formula  symmetry  method  result
Al5As8GaIn2  No. 44  r2SCAN  volume of the conventional unit cell 773.1 Å³; number of atoms in the cell 32
spinel LiS4Ti2  -  PBEsol  volume of the conventional unit cell (Z = 8) 1013 Å³
BaNbSb2  R-3m  r2SCAN  volume of the conventional unit cell (hexagonal axes) 361.5 Å³; number of atoms in the cell 12
BaN4Ti2Zn  No. 129  r²SCAN+rVV10  volume of the conventional unit cell (16 atoms) 221.1 Å³
AlLaO5Si  No. 15  r2SCAN  volume of the conventional unit cell (Z = 4) 366.3 Å³; volume per atom 11.45 Å³
ZnAl4As4Te  R3m  optB86b-vdW  volume of the conventional unit cell (hexagonal axes, Z = 3) 727.8 Å³
AlAs2In2N  No. 164  PBEsol  volume of the conventional unit cell (6 atoms) 106.1 Å³
Bi2O3  No. 43  r2SCAN  volume of the conventional unit cell 708.4 Å³; number of atoms in the cell 40